DFT results

Formula & Symmetry & Case & Theory & Remark & Result & experiment \\
\hline
Li$_3$SbSe$_4$ & I-42m & - & r²SCAN+rVV10 & - & average Bader volume of Li 3.8 Å^3; average Bader volume of Sb 22.6 Å^3; average Bader volume of Se 41.2 Å^3 & - \\
rock-salt TiN & Fm-3m & +3.6% shear strain between [001] and [110] & rSCAN & - & electronic density of states near the Fermi level (within about 0.2 eV) 0.405 states/eV per atom; average band velocity magnitude at E$_F$ 7.248 10⁵ m/s; Drude plasma energy ħω_p averaged over directions 7.867 eV; ⟨ρλ⟩ (orientational average) 5.990 10⁻¹⁶ Ω m²; strain energy 6.760 meV atom⁻¹; shearing stress 6.350 GPa & unstrained TiN (Fm-3m): plasma energy 7 eV \\
Cu2Ni4Sn3Sb3 & R32 & - & PET-OMat-S (machine-learned potential) & - & compression modulus 104 GPa & - \\
Cu$_{12}$Sc & I4/mmm & - & r2SCAN & - & compression modulus 145 GPa & - \\
YbTlS$_2$ & R-3m & (10-14) slab, S-terminated, with TlYb beneath & r2SCAN & - & surface energy γ 0.43 J/m² & - \\
VTi$_3$C$_4$ & Cmmm & - & r2SCAN & - & α$_a$ (300 K) 6.6 ppm/K; axial thermal expansivity (1/b)(db/dT) at 300 K 7.4 ppm/K; α$_c$(300 K) 6.4 ppm/K & - \\
triclinic Al$_5$BiP$_4$ & P1 & spin-restricted & r²SCAN+rVV10 & - & crystal density 3.49 g cm⁻³; cohesive energy (E$_{coh}$) 4.07 eV per atom & - \\
Ca2Ir4CuGe3 & C222 & Si substituting for Ge (4-fold site), 1 in 9 & r2SCAN & - & substitutional energy -0.52 eV & - \\
Ca8Mg2Au & C2/m & - & r2SCAN & - & DOS at E$_F$ 1.08 per eV per atom & - \\
Al$_2$La$_3$O$_7$ & I4/mmm & - & r2SCAN & - & ratio of absorption cross-section to particle volume for a small sphere suspended in water at wavelengths of 400 to 700 nm 8.5 μm²/μm³; ratio of absorption cross-section to particle volume for a small sphere suspended in water at wavelengths of 700 to 1350 nm 8.6 μm²/μm³ & - \\
Cu$_2$LiSbS$_4$ & I-4 & - & PBEsol & - & VRH shear modulus G 23.10 GPa; isotropic Young's modulus in the Voigt–Reuss–Hill (VRH) scheme 61.37 GPa; c$_{11}$ 78.93 GPa; c$_{12}$ 51.47 GPa; c$_{13}$ 49.23 GPa; c$_{33}$ 77.99 GPa & - \\
Bi$_3$La$_3$Ca$_2$ & P6$_3$/mcm & - & r²SCAN+rVV10 & - & Ca 3d PDOS at E$_F$ (states/eV/Ca atom) 0.26; La 5d PDOS at E$_F$ (states/eV/La atom) 0.60; La 4f PDOS at E$_F$ (states/eV/La atom) 0.055; Bi 6s PDOS at E$_F$ (states/eV/Bi atom) 0.007; Bi 6p PDOS at E$_F$ (states/eV/Bi atom) 0.050 & - \\
In$_4$RhY$_5$ & P4/mmm & - & r2SCAN & - & DOS at E$_F$ 0.45 per eV per atom & - \\
Ca$_2$Ba$_2$P$_2$O & I4/mmm & - & r²SCAN+rVV10 & - & compression modulus 55 GPa & - \\
HfCeSbO$_6$ & P312 & temperature: 300 & HSE06 & without scattering by spins & κ$_{ph}$ at 300 K along the most thermally conductive direction, from the BTE at the HSE06 level 7.74 W/mK; mean phonon thermal conductivity κ$_{ph}$ at 300 K for isotopically pure material (Boltzmann transport, HSE06) 7.01 W/mK; a-axis lattice thermal conductivity at 300 K (BTE, HSE06) 7.74 W/mK; lattice contribution to the thermal conductivity along b at 300 K (Boltzmann transport, HSE06 hybrid functional) 7.74 W/mK; c-axis lattice thermal conductivity at 300 K from the Boltzmann transport equation with HSE06 5.49 W/mK & - \\
Ir$_2$Ca$_2$Si & C2/c & - & HSE06 with spin–orbit coupling & - & intrinsic conductivity normalised by the relaxation time τ at 300 K 130 ×10¹⁸ per Ω m s; intrinsic conductivity normalised by the relaxation time τ at 600 K 120 ×10¹⁸ per Ω m s; intrinsic conductivity normalised by the relaxation time τ at 900 K 120 ×10¹⁸ per Ω m s & - \\